Compound  Symmetry  Functional  Remark  Result
Ir₃LaBa₄O₁₂  C2/m, #12  r2SCAN  -  Ir 5d orbital occupancy per atom 6.5; iridium 5d band centre (filled states only, valence band top at zero) -4.10 eV; O 2p orbital occupancy per atom 4.9; oxygen 2p band centre (filled states only, valence band top at zero) -3.66 eV
SrLaSn2  Pmc21  r2SCAN  -  total spin magnetization with SOC 0.40 μB per formula unit
Pd6As2Se  C2/m  r2SCAN  -  interband ε2 at 0.5 eV 80; interband ε2 at 0.75 eV 45; interband ε2 at 1 eV 37; interband ε2 at 1.25 eV 29; interband ε2 at 1.5 eV 26; interband ε2 at 2 eV 18
Fe₃Mn  P6₃/mmc, #194  PBEsol  doubtful  calculated band gap Eg 0.0 eV